Computed values

crystal & symmetry & system & measured & functional & remark & result \\
\hline
B2F8Pd & No. 12 & - & - & r2SCAN+rVV10 & - & C46 -6.5 GPa \\
(31-1)-oriented CaGa4O7 surface & No. 15 & - & - & r²SCAN & - & surface formation energy 1.12 J/m² \\
film of F-43m GaP(110) on P63/mmc BN(0001) & - & - & - & r2SCAN+rVV10 & - & work of separation 0.257 J/m²; minimum distance across the interface d_min 3.43 Å; interfacial dipole shift 0.196 eV \\
C6H6N4O3Pb & No. 2 & p-type transport & - & r2SCAN + spin-orbit coupling & - & thermopower S with 1e+18 carriers/cm³ at room temperature 698 μV/K; thermopower S with 1e+19 carriers/cm³ at room temperature 500 μV/K; thermopower S with 1e+20 carriers/cm³ at room temperature 303 μV/K; thermopower S with 1e+21 carriers/cm³ at room temperature 112 μV/K \\
CdNi4Sb & No. 12 & - & - & HSE & doubtful & DOS near EF (about ±0.2 eV) 0.434 states/eV per atom \\
alpha-tungsten monocarbide & - & - & a = 2.9, c = 2.8 Å (hexagonal) & r2SCAN+D4 & - & unit-cell edge length a 2.907 Å; c-axis length 2.831 Å \\
HgNa4P2 & No. 166 & +0.75% [0001] uniaxial strain & - & HSE06@PBE & - & theoretical band-gap energy 1.59 eV \\
Ba2SbZn & No. 38 & - & - & r2SCAN+rVV10 & metallic, and in good metals electrons carry most of the heat & bulk/shear modulus ratio 1.75; longitudinal wave speed cL 3.12 km/s; vt 1.78 km/s; average sound velocity 1.98 km/s; θD 177 K; minimum lattice thermal conductivity 0.34 W/(m·K) \\
InMn2Ti3 & No. 123 & - & - & r²SCAN & - & Ti 3d contribution to N(EF) in states per eV per Ti atom 0.51; Mn 3d contribution to N(EF) in states per eV per Mn atom 0.23; In 5s contribution to N(EF) in states per eV per In atom 0.007; In 5p contribution to N(EF) in states per eV per In atom 0.15 \\
Cl5Sc & No. 10 & - & - & r2SCAN+rVV10 shifted to the HSE06 gap & - & refractive index along the b axis at 589 nm 1.78; refractive index n at 28° from [100] (λ = 589 nm) 1.78; refractive index at 589 nm at 25° to the c axis 1.90 \\
stibioclaudetite (SbAsO3) & P21/c & Te on Sb's site & - & r2SCAN+rVV10 with HSE06 band edges & - & free-to-bound emission linewidth at room temperature (hole capture in charge state -1) 0.58 eV \\
Nb2AuC & R-3m & +1% biaxial strain in the (10-10) plane & - & r²SCAN & - & out-of-plane strain ε⊥ for the (10-10) orientation -0.841 % \\